Computed values

Task: estimate the MACE-MPA-0 (machine-learned potential) result for tetragonal In3 P1 Sb2 (I-4m2, No. 119).
Answer: volume of the unit cell (Z = 2) 391.6 Å³ and volume per atom 32.64 Å³

Task: estimate the PET-MAD-S 1.6 (machine-learned potential) result for hexagonal Ge2 Rh1 Zn3 Zr3 (P-62m, No. 189).
Answer: volume of the unit cell (9 atoms) 152.6 Å³

Q: What does r2SCAN give for TlReO4 (I41/amd)?
A: The unit-cell volume is 501.8 Å³ and the number of atoms in the cell is 24.

Task: estimate the r2SCAN result for hexagonal Al3 Pt1 Sc3 Si2 (P-62m, No. 189).
Answer: cell volume (9 atoms) 153.8 Å³

Q: What does MS2 give for trigonal Al3 As2 B3 Sb4 (P3m1, No. 156)?
A: The unit cell volume (Z = 1) is 259.8 Å³.

Task: estimate the vdW-DF2 result for β-SeCl4.
Answer: unit cell volume (Z = 16) 2306 Å³

Q: What does r2SCAN give for tetragonal Mg1 Ru1 Si1 (P4/nmm, No. 129)?
A: The unit cell volume (Z = 2) is 99.96 Å³ and the volume per atom is 16.66 Å³.

Task: estimate the r2SCAN result for NaAl(PO4)F (C2/c).
Answer: unit cell volume 327.7 Å³ and number of atoms in the cell 32